Sr4Cu2O7 in No. 14 was studied in Meep, on r2SCAN+rVV10 with the gap of HSE06, where its flat-lens zone efficiency at λ = 633 nm equals 79.6 %.